DFT results

When Zr on In's site next to a vacancy of In in bixbyite In2O3 in Ia-3 is calculated with DFT (r2SCAN), the metastable transition level above valence band (0/-1) is 1.01 eV and the metastable transition level above valence band (-1/-2) is 0.83 eV.